DFT-PBE predicts that tetragonal MnLi₂KS₄ [#121] has a magnetic moment of 0.00 μB per formula unit.

r²SCAN+rVV10 gives AuIn31P31I [R3m] a magnetic moment of 0.00 μB/formula unit.

DFT (r2SCAN) gives tetragonal CuCa₂KO₂Cl₃ [#129] a net moment per formula unit of 0.00 μB.

DFT-PBEsol gives monoclinic Ga₉Ni₆Co₂LiAs₂ [#10] a magnetic moment of 0.00 μB per formula unit.

rev-vdW-DF2 gives orthorhombic carbon dioxide (CO₂) [#62] a magnetic moment of 0.00 μB per formula unit.

r²SCANh predicts that tetragonal iron tellurate (Fe₂TeO₆) [#136] has a net magnetic moment of 0.00 μB/formula unit.

hybrid DFT (HSE06) gives orthorhombic Ni₅Co₃ [#25] a magnetic moment of 10.54 μB/formula unit.

DFT (r2SCAN) gives AgAlV3O8 [Cm] (remark: another spin order may be lower) a total spin moment of 3.00 μB/formula unit.

r²SCAN+rVV10 predicts that orthorhombic RhYO₃ [#62] has a net moment per formula unit of 0.00 μB.

DFT (r2SCAN) predicts that rhombohedral MoMnTaP₃ [#146] (remark: another spin order may be lower) has a net magnetic moment of 2.74 μB per formula unit.

r²SCANh gives tetragonal Ti₂CaBaO₆ [#107] a total magnetic moment per formula unit of 0.00 μB.

r²SCAN+U gives Cs2PbMnF6 [Fm-3m] a net magnetic moment of 0.00 μB/formula unit.